Simulation summary

With DFT-r2SCAN, we obtain for Y$_{2}$IrGa$_{6}$ (C2/m) an E_above_hull of 103 meV/atom, a cohesive energy E$_{c}$ of 4.23 eV atom⁻¹, an electronic DOS g(E$_{F}$) of 0.41 per eV per atom, a Sommerfeld parameter γ from the bare DOS at E$_{F}$ of 8.64 mJ/(mol K²), a crystal density of 7.92 g/cm^3 and a heat of formation with spin-orbit effects included of -0.628 eV atom⁻¹.

With PBEsol+DMFT, we obtain for Fe2B3 (Cmcm) a Sommerfeld constant of 34.335 mJ/(mol K²).